Simulation summary

Formula	Symmetry	System	Method	Longest distance from Ni to its first shell of neighbours [Å]	Mean transverse strain [%]
orthorhombic NiGe	Pnma	-1% uniaxial strain along [001]	DFT (r2SCAN)	2.809	0.310